Calculated properties

formula, symmetry, case, measured, functional, remark, result
GaCr5Se8, #12, -, -, r²SCAN, -, formation energy -0.74 eV/atom
SnMoF6, #2, -, -, r²SCAN+U, -, "electron effective mass m_n* (density of states) 21 mₑ; N_c at 300 K 2.4e+21 cm^-3; energy difference from the first conduction band to the next with the same spin 1.07 eV; effective hole mass 3.0 mₑ; m*_DOS,h 3.1 mₑ; VB effective density of states at 300 K 1.3e+20 cm^-3"
Pt2Se3, #166, -2% biaxial strain in the (0001) plane, -, GFN1-xTB (tight binding), -, DOS near E_F (about ±0.2 eV) 0.300 states/eV per atom
Sn5Si3, #115, -, -, WC, without LO-TO splitting, maximum zone-center phonon frequency (no LO-TO splitting) 381 cm-1
CaVSiO5, C2/c, -, -, r²SCAN+U, -, electron effective mass along c 0.72 mₑ; conduction-band effective mass along the bc-plane normal 12 mₑ
LaAl2Ge2, P-3m1, -, -, r²SCAN, -, ⟨V_Bader⟩(La) 23.6 Å3; ⟨V_Bader⟩(Al) 10.0 Å3; ⟨V_Bader⟩(Ge) 34.5 Å3
Ba3AuSn3, C2/m, -, -, r²SCAN, -, closest Sn–Sn contact distance 2.84 angstrom; NN Au–Sn separation 2.87 angstrom; NN Ba–Sn separation 3.47 angstrom
YCo4Sn6, #121, "(001) surface plane, 4.6 Å film", -, HSE, -, DOS near E_F (about ±0.2 eV) 0.373 states/eV per atom
LaAu6Zn6, #71, -, -, r²SCAN, -, Fermi-level density of states 0.27 per eV per atom
Mn3GaN, #123, -, "Mn3GaN (cubic, Pm-3m): ordered moment = 2.34 μB (for Mn, 4.2 K)", HSE, not the ground state, DOS near E_F (about ±0.4 eV) 0.326 states/eV per atom; largest on-site spin moment 3.859 μB
TiTa5W2, I4/mmm, -, -, r²SCAN, -, 11 component of the elastic stiffness tensor in Voigt notation 288 GPa; 12 component of the elastic stiffness tensor in Voigt notation 186 GPa; 13 component of the elastic stiffness tensor in Voigt notation 164 GPa; 33 component of the elastic stiffness tensor in Voigt notation 276 GPa; 44 component of the elastic stiffness tensor in Voigt notation 51.2 GPa; 66 component of the elastic stiffness tensor in Voigt notation 59.5 GPa
Fm-3m CeO2(111) on F-43m BAs(111)B, -, -, -, r²SCAN+rVV10, -, W_sep 1.33 J/m²; shortest interfacial contact distance 1.23 angstrom; potential step due to the interface dipole -1.10 eV
Au4ZnBi, #123, -, -, r²SCAN, -, Fermi-level density of states 0.29 per eV per atom
Mg4ZrN4, #2, self-localized hole, -, r²SCAN, -, E_trap 0.36 eV; energy level above the valence band maximum 0.98 eV; structural distortion energy ΔE_dist 0.62 eV
orthorhombic In2W3O12, -, -, -, HSE, -, calculated minimum direct band gap 6.18 eV; calculated E_g^SOC 6.12 eV; calculated minimum direct band gap with spin-orbit coupling 6.15 eV
Sc2AlSi2, #71, -, -, GGA-PBEsol, -, DOS near E_F (about ±0.2 eV) 0.504 states/eV per atom; G_Hill 71.04 GPa; E_VRH 174.3 GPa; direction-averaged Drude plasma frequency 4.215 eV; mean ρ_0 × λ over crystal directions 14.34 10⁻¹⁶ Ω m²; Poisson's ratio from the Hill-averaged bulk and shear moduli 0.227
Rb3Bi3UTe8, #166, -, -, r²SCAN+rVV10, -, Bi NQCC (absolute value) 92.6 MHz; highest Bi NQR frequency 15.0 MHz
Mn3Rh2Pt, #164, "(10-10) surface plane, 11.1 Å film", -, GGA-PBEsol, -, surface energy σ 2.38 J/m²
Ba3Zn2Sb4, #12, -, -, r²SCAN+rVV10, -, small-sphere absorption in water over the 400–700 nm range 8.2 μm²/μm³; small-sphere absorption in water over the 700–1350 nm range 1.5 μm²/μm³
Ba4MgIn3, #123, -, -, r²SCAN, "metallic, and in good metals electrons carry most of the heat", Pugh's ductility index (B/G) 1.48; longitudinal sound velocity v_L 2.90 km/s; shear-wave speed c_s 1.73 km/s; Debye sound velocity v_D 1.92 km/s; Debye temperature θ_D 168 K; amorphous limit of the lattice thermal conductivity 0.31 W m-1 K-1
Ti5Ni3, #123, -, -, LDA (VWN), -, calculated energy band gap 0.00 eV
TaPtAl, F-43m, -, -, PET-MAD-S 1.6 (machine-learned potential), -, G_Hill 66.79 GPa; E_VRH 177.4 GPa; c11 243.9 GPa; c12 136.2 GPa; c44 77.12 GPa; Poisson's ratio from the Hill-averaged bulk and shear moduli 0.328
TiPt6Zn5, #12, -, -, r²SCAN, -, DOS at the Fermi level (SOC included) 0.25 per eV per atom; atomization energy per atom with SOC 4.27 eV/atom
ScTi2N, Cmmm, -, -, r²SCAN, -, bulk modulus 126 GPa
BaLa5Te8, #82, -, -, WC, doubtful: it includes the strain energy of another functional's geometry, formation energy -1.66 eV/atom
CuFeSe2, #111, at 300 K, -, r²SCAN, -, frequency below which phonons contribute 50% of κ_L 28 cm-1; frequency below which phonons contribute 90% of κ_L 57 cm-1
Cu62Y38 glass (at.%), -, -, -, r²SCAN, a learned potential made the glass, specific heat capacity in the harmonic approximation at 500 K 0.336 J/(g K); specific heat capacity in the harmonic approximation at 600 K 0.337 J/(g K)
ZnMoN2, #194, n-type carriers, -, HSE06 + SOC, -, "S (900 K, doping 1e+18 cm⁻³) -616 μV/K; S (900 K, doping 1e+19 cm⁻³) -513 μV/K; S (900 K, doping 1e+20 cm⁻³) -318 μV/K; S (900 K, doping 1e+21 cm⁻³) -146 μV/K"
Cs4PbCl6, #167, n-type carriers, -, r²SCAN + SOC, "The electrons are so heavy that they may hop rather than move in bands, which the calculation assumes", peak relaxation-time-normalized power factor at 300 K 2.7 ×10¹⁰ W/(m K² s); peak relaxation-time-normalized power factor at 600 K 1.8 ×10¹⁰ W/(m K² s); peak relaxation-time-normalized power factor at 900 K 1.3 ×10¹⁰ W/(m K² s)
La2Co5Zn5, Pmmm, -, -, r²SCAN, -, formation energy -0.12 eV/atom
La2RhAgZn, #11, -, -, r²SCAN, -, Re(ε) at 633 nm -2.9; ε_2 at 633 nm 16
Mo3Zr in contact with amorphous Al2O3, -, -, -, r²SCAN, a learned potential made the glass, work function of the metal surface exposed by separating the interface 3.570 eV; unrelaxed work of separation 2.663 J/m²